Simulation summary

## monoclinic AsSbSTe2 [Cm]
HSE06@PBE results
calculated VBM–CBM gap: 0.45 eV